Simulation summary

We ran PET-OMAD-S (machine-learned potential) on In4AlSb5 (space group R3m, No. 160) and found that its conventional cell volume (hexagonal axes) is 1004 Å³ and its number of formula units Z is 3.
When BaZrSe3 (space group Pnma, No. 62) is calculated with PET-OMAD-S (machine-learned potential), the unit cell volume (20 atoms) is 531.9 Å³ and the volume per atom is 26.59 Å³.
When NiSi2 (space group C2/m, No. 12) is calculated with r2SCAN, the volume of the unit cell is 155.7 Å³, the number of atoms in the cell is 12 and the volume per atom is 12.97 Å³.
When IrPS (space group P213, No. 198) is calculated with MACE-MPA-0 (machine-learned potential), the unit cell volume (Z = 4) is 187.3 Å³ and the volume per atom is 15.61 Å³.
When ScPt2Ga (space group I4/mmm, No. 139) is calculated with r2SCAN, the conventional cell volume is 126.4 Å³ and the number of atoms in the cell is 8.
When BiAlS3 (space group R3c, No. 161) is calculated with optB88-vdW, the conventional cell volume (hexagonal axes, 30 atoms) is 665.5 Å³.
We ran HSE06 on Ba3Sc2O5F2 (space group I4/mmm, No. 139) and found that its conventional cell volume is 381.8 Å³ and its number of atoms in the cell is 24.
When hcp Rh (space group P63/mmc) is calculated with PBE, the cell volume V (2 atoms) is 28.20 Å³.
We ran r2SCAN on YMgCrS4 (space group Imma) and found that its unit cell volume is 607.9 Å³ and its number of atoms in the cell is 28.
We ran r2SCAN on CaHfS3 (space group Pnma) and found that its volume of the unit cell (20 atoms) is 437.2 Å³ and its volume per atom is 21.86 Å³.
When Ca3Ag2 (space group P4/mbm) is calculated with PBEsol, the volume of the conventional unit cell (10 atoms) is 276.7 Å³.
We ran PBEsol on WMoAl10 (space group P312, No. 149) and found that its unit cell volume is 181.9 Å³, its number of formula units Z is 1 and its volume per atom is 15.16 Å³.
We ran PBEsol on Sr2BiTaO6 (space group P4/mmm, No. 123) and found that its volume of the unit cell (Z = 1) is 151.9 Å³ and its volume per atom is 15.19 Å³.
When Hf3Pt (space group Pm-3n) is calculated with PBEsol, the unit cell volume (Z = 2) is 151.9 Å³.
When Ti3CuAl2 (space group P4/mmm, No. 123) is calculated with HSE06, the unit cell volume is 92.42 Å³ and the number of formula units Z is 1.
When La2Ni3Ge (space group P-6m2, No. 187) is calculated with r2SCAN, the unit cell volume is 120.5 Å³, the number of formula units Z is 1 and the volume per atom is 20.09 Å³.
We ran SevenNet-l3i5 (machine-learned potential) on ordered Sn0.25Si0.75 (space group Pmmn, No. 59) and found that its volume of the conventional unit cell (8 atoms) is 191.7 Å³.
We ran PBEsol on Cu (space group Fm-3m) and found that its volume of the unit cell (4 atoms) is 45.30 Å³.
We ran r2SCAN on Mg2ZrO3 (space group I-4m2, No. 119) and found that its unit-cell volume (156 atoms) is 1671 Å³ and its volume per atom is 10.71 Å³.
We ran r2SCAN+rVV10 on Ta4Se9 (space group P3m1, No. 156) and found that its volume of the conventional unit cell (13 atoms) is 330.3 Å³ and its volume per atom is 25.41 Å³.
When Sm2BiSb (space group P63/mmc, No. 194) is calculated with r2SCAN, the unit cell volume is 263.4 Å³ and the number of atoms in the cell is 8.
When HgN2 (space group C2/m, No. 12) is calculated with PBEsol (remark: doubtful), the cell volume is 152.8 Å³, the number of atoms in the cell is 6 and the volume per atom is 25.46 Å³.
We ran r2SCAN on InGa6P5As2 (space group R3m, No. 160) and found that its unit cell volume (hexagonal axes) is 911.1 Å³ and its number of formula units Z is 3.
We ran MACE-MPA-0 (machine-learned potential) on Al2InGaO6 (space group R3, No. 146) and found that its cell volume (hexagonal axes) is 299.2 Å³, its number of formula units Z is 3 and its volume per atom is 9.973 Å³.
When Fe3NiSi (space group R3m) is calculated with r2SCAN, the unit cell volume (hexagonal axes) is 168.5 Å³ and the number of atoms in the cell is 15.
When LiZn3 (space group P63/mmc, No. 194) is calculated with MACE-MPA-0 (machine-learned potential), the conventional cell volume is 116.0 Å³, the number of formula units Z is 2 and the volume per atom is 14.50 Å³.
We ran PBEsol on NaAg3I4 (space group P-43m, No. 215) and found that its volume of the unit cell (Z = 1) is 287.6 Å³.
We ran LDA on ZrTiPt2Si2 (space group P-4m2, No. 115) and found that its unit cell volume is 103.6 Å³, its number of formula units Z is 1 and its volume per atom is 17.27 Å³.
We ran PBEsol on Pb2Hg3S5 (space group I-4m2, No. 119) and found that its unit cell volume (Z = 2) is 575.1 Å³.
We ran r2SCAN on HfVH3 (space group P4/nmm, No. 129) and found that its unit cell volume (10 atoms) is 83.00 Å³ and its volume per atom is 8.300 Å³.
We ran MACE-MPA-0 (machine-learned potential) on Fe6Ga3AlV2 (space group Immm, No. 71) and found that its conventional cell volume (24 atoms) is 288.4 Å³.
When Hf2S3Te (space group Ima2, No. 46) is calculated with PBE, the conventional cell volume is 608.1 Å³ and the number of formula units Z is 4.